DFT results

Crystal, Space group, System, Method, Remark, Seebeck coefficient S at room temperature and doping concentration 1e+18 cm⁻³ [μV K⁻¹], Seebeck coefficient S at room temperature and doping concentration 1e+19 cm⁻³ [μV K⁻¹], Seebeck coefficient S at room temperature and doping concentration 1e+20 cm⁻³ [μV K⁻¹], Seebeck coefficient S at room temperature and doping concentration 1e+21 cm⁻³ [μV K⁻¹]
NaSi, C2/c, electrons, HSE06 with spin–orbit coupling, -, -513, -321, -156, -56
WMo2Se6, P3m1, CB electrons, r2SCAN with spin–orbit coupling, "The undoped crystal's own electrons and holes change the coefficient by 10 μV/K or more up to 10¹⁸ per cm³ at 900 K, and the second set's often at heavier doping and lower temperature too. Those values hang on the gap, and on giving electrons and holes the same relaxation time. r2SCAN usually makes a gap too narrow. HSE06 gives these bands a gap of 1.30 eV", -595, -398, -214, -75